At the DFT-r2SCAN level, Sr2BiAlS5 (Cmc21) (at 300 K) shows a median mean free path of heat-carrying phonons of 15 nm, a median heat-carrier speed of 1.9 km s⁻¹ and a τ_median of heat-conducting phonons of 7.9 ps.
At the r²SCAN+rVV10 level, Bi₄SnTe₇ (P-3m1) (evaluated at temperature T = 300 K) shows a median mean free path of heat-carrying phonons of 22 nm, a median heat-carrier speed of 1.2 km s⁻¹ and a τ_median of heat-conducting phonons of 17 ps.
At the r²SCAN+U level, CaNiP₂O₇ (P-1) (evaluated at temperature T = 600 K) shows a median mean free path of heat-carrying phonons of 7.1 nm, a median heat-carrier speed of 3.3 km s⁻¹ and a τ_median of heat-conducting phonons of 2.0 ps.
According to DFT-r2SCAN, Ba₂Bi₂O₇ (Imma) (evaluated at temperature T = 600 K) has a median mean free path of heat-carrying phonons of 17 nm, a median heat-carrier speed of 2.4 km s⁻¹ and a τ_median of heat-conducting phonons of 6.4 ps.
According to DFT-r2SCAN, Mg₃₀CdZnO₃₂ (P4/mmm) (evaluated at temperature T = 600 K) has a median mean free path of heat-carrying phonons of 120 nm, a median heat-carrier speed of 5.9 km s⁻¹ and a τ_median of heat-conducting phonons of 21 ps.
According to r²SCAN+U+rVV10, ferric chloride (P312) (evaluated at temperature T = 300 K) has a median mean free path of heat-carrying phonons of 25 nm, a median heat-carrier speed of 2.3 km s⁻¹ and a τ_median of heat-conducting phonons of 8.9 ps.
At the r²SCAN+rVV10 level, CsPO2S (P-1) (at 300 K) shows a median mean free path of heat-carrying phonons of 9.4 nm, a median heat-carrier speed of 1.5 km s⁻¹ and a τ_median of heat-conducting phonons of 5.6 ps.
According to DFT-r2SCAN, hafnium tetrafluoride (P2₁/c) (evaluated at temperature T = 600 K) has a median mean free path of heat-carrying phonons of 10 nm, a median heat-carrier speed of 2.8 km s⁻¹ and a τ_median of heat-conducting phonons of 3.4 ps.
According to DFT-r2SCAN, Al2SnO4F2 (Pnma) (at 600 K) has a median mean free path of heat-carrying phonons of 17 nm, a median heat-carrier speed of 3.3 km s⁻¹ and a τ_median of heat-conducting phonons of 5.4 ps.
At the DFT-r2SCAN level, La₂MoSiO₈ (P2₁/c) (evaluated at temperature T = 300 K) shows a median mean free path of heat-carrying phonons of 10 nm, a median heat-carrier speed of 2.4 km s⁻¹ and a τ_median of heat-conducting phonons of 3.8 ps.
According to DFT-r2SCAN, γ-eucryptite (LiAlSiO₄) (Pc) (evaluated at temperature T = 600 K) has a median mean free path of heat-carrying phonons of 20 nm, a median heat-carrier speed of 3.6 km s⁻¹ and a τ_median of heat-conducting phonons of 5.1 ps.
According to DFT-r2SCAN, beta-cerium disulfide (evaluated at temperature T = 600 K) has a median mean free path of heat-carrying phonons of 11 nm, a median heat-carrier speed of 2.5 km s⁻¹ and a τ_median of heat-conducting phonons of 4.1 ps.
At the r²SCAN+U level, MnFeTi(PO4)3 (R3c) (at 600 K) shows a median mean free path of heat-carrying phonons of 13 nm, a median heat-carrier speed of 3.7 km s⁻¹ and a τ_median of heat-conducting phonons of 2.1 ps.
According to DFT-r2SCAN, IrPTe (P2₁/c) (evaluated at temperature T = 600 K) has a median mean free path of heat-carrying phonons of 64 nm, a median heat-carrier speed of 2.4 km s⁻¹ and a τ_median of heat-conducting phonons of 28 ps.
At the DFT-r2SCAN level, Tb₂OSeF₂ (P6₃/m) (evaluated at temperature T = 300 K) shows a median mean free path of heat-carrying phonons of 24 nm, a median heat-carrier speed of 2.2 km s⁻¹ and a τ_median of heat-conducting phonons of 12 ps.
According to DFT-r2SCAN, SrBe₂N₂ (I4/mcm) (evaluated at temperature T = 600 K) has a median mean free path of heat-carrying phonons of 5.6 nm, a median heat-carrier speed of 5.2 km s⁻¹ and a τ_median of heat-conducting phonons of 1.2 ps.
According to DFT-r2SCAN, alpha-LiSiON (evaluated at temperature T = 300 K) has a median mean free path of heat-carrying phonons of 73 nm, a median heat-carrier speed of 5.1 km s⁻¹ and a τ_median of heat-conducting phonons of 12 ps.
According to DFT-r2SCAN, TaPt₂ (Cmcm) (evaluated at temperature T = 600 K) has a median mean free path of heat-carrying phonons of 4.3 nm, a median heat-carrier speed of 2.0 km s⁻¹ and a τ_median of heat-conducting phonons of 1.8 ps.
According to r²SCAN+rVV10, Ra2MgCl6 (P21/c) (at 300 K) has a median mean free path of heat-carrying phonons of 5.4 nm, a median heat-carrier speed of 1.2 km s⁻¹ and a τ_median of heat-conducting phonons of 4.4 ps.
At the DFT-r2SCAN level, Ruddlesden-Popper Ba2ZrO4 (I4/mmm) (at 300 K) shows a median mean free path of heat-carrying phonons of 13 nm, a median heat-carrier speed of 2.9 km s⁻¹ and a τ_median of heat-conducting phonons of 4.1 ps.
According to r²SCAN+rVV10, TlDyTe₂ (R-3m) (evaluated at temperature T = 300 K) has a median mean free path of heat-carrying phonons of 17 nm, a median heat-carrier speed of 1.4 km s⁻¹ and a τ_median of heat-conducting phonons of 11 ps.
According to DFT-r2SCAN, Cu2Ga2SeS3 (C2) (at 600 K) has a median mean free path of heat-carrying phonons of 76 nm, a median heat-carrier speed of 2.8 km s⁻¹ and a τ_median of heat-conducting phonons of 25 ps.
According to r²SCAN+U, CrGeVO₆ (P4₂nm) (evaluated at temperature T = 600 K) has a median mean free path of heat-carrying phonons of 7.8 nm, a median heat-carrier speed of 4.2 km s⁻¹ and a τ_median of heat-conducting phonons of 1.8 ps.
At the DFT-r2SCAN level, CaBiO₃ (R3) (evaluated at temperature T = 300 K) shows a median mean free path of heat-carrying phonons of 51 nm, a median heat-carrier speed of 2.4 km s⁻¹ and a τ_median of heat-conducting phonons of 18 ps.